Computed values

* LaHfP2 in R-3m, #166: PET-MAD-S 1.6 (machine-learned potential) unit cell volume (hexagonal axes) 263.9 Å³, number of formula units Z 3
* Cr6FeCo5 in Immm, #71: MEAM (force field) unit cell volume (Z = 2) 269.9 Å³
* Cr2(SO4)3 in R-3: LAK unit-cell volume (hexagonal axes, 102 atoms) 1273 Å³
* Ba3Cu2Al2F16 in P21: r²SCAN+U cell volume V (46 atoms) 617.8 Å³
* Fr3CsCuBr3 in Amm2, #38: r2SCAN meta-GGA volume of the unit cell 823.7 Å³, number of formula units Z 2, volume per atom 51.48 Å³
* NbW3Se8 in P-6m2, #187: rev-vdW-DF2 conventional cell volume (12 atoms) 250.9 Å³
* Sn3SiGe2C2 in Cmm2, #35: r2SCAN meta-GGA unit cell volume 317.0 Å³, number of atoms in the cell 16
* Sn5Ge3C2 in Cm, #8: PET-MAD-S 1.6 (machine-learned potential) volume of the unit cell 454.9 Å³, number of formula units Z 2
* Sr2Cu3S4O in Imm2, #44: r2SCAN meta-GGA unit cell volume (20 atoms) 372.7 Å³
* AcGaGe in I-4m2, #119: r2SCAN meta-GGA cell volume 308.0 Å³, number of atoms in the cell 12
* BN in F-43m: DFT (PBEsol) unit cell volume 46.94 Å³, number of atoms in the cell 8
* 1T-TaTe2 in P-3m1: r²SCAN+D3(BJ) unit cell volume 81.67 Å³, number of formula units Z 1
* Rb2CaMgSb2 in P21/m, #11: HSE06 hybrid DFT cell volume 451.9 Å³, number of atoms in the cell 12, volume per atom 37.66 Å³
* LaPtP in P-6m2, #187: r2SCAN meta-GGA cell volume 63.69 Å³, number of atoms in the cell 3
* marcasite-type FeSe2 in Pnnm: DFT (PBEsol) (remark: doubtful) cell volume (6 atoms) 95.92 Å³
* B2 PtAl in Pm-3m: DFT (PBEsol) volume of the unit cell 28.59 Å³, number of formula units Z 1, volume per atom 14.30 Å³
* Ca5Rh19P12 in P-62m, #189: r2SCAN meta-GGA unit-cell volume 536.0 Å³, number of atoms in the cell 36
* Al2SiSe in I-42d, #122: r2SCAN meta-GGA unit cell volume 374.9 Å³, number of atoms in the cell 16
* Na2Mn2CS in P4mm, #99: DFT-LDA cell volume 103.0 Å³, number of formula units Z 1
* Mg3(BO3)I3 in P-1: DFT (PBE) cell volume V 604.4 Å³, number of formula units Z 2
* HfSi in P63/mmc: PET-OMAD-S (machine-learned potential) unit cell volume 93.36 Å³, number of formula units Z 2
* LaAlP2O6 in R-3m, #166: HSE06 hybrid DFT unit cell volume (hexagonal axes) 344.8 Å³, number of atoms in the cell 30
* PdAuBi8 in C222, #21: PET-OMat-S (machine-learned potential) volume of the unit cell 589.9 Å³, number of atoms in the cell 20
* Ni2Si (dinickel silicide) in I4/mmm, #139: r2SCAN meta-GGA unit-cell volume (6 atoms) 72.90 Å³